Calculated properties

We ran DFT-LDA on V2S5 [#43] and found that its TDDFT reflectance at 58.4 nm is 5.9 %, its TDDFT reflectance at 30.4 nm is 0.05 %, its inverse absorption coefficient α⁻¹ at 58.4 nm from time-dependent density functional theory is 18.2 nm and its inverse absorption coefficient α⁻¹ at 30.4 nm from time-dependent density functional theory is 147.6 nm.